Computed values

| crystal | symmetry | functional | energy to give off solid Y by the RPA [eV per Y atom] |
|---|---|---|---|
| C15 YIr2 | Fd-3m | the RPA on a reaction (on r2SCAN's orbitals) | 2.41 |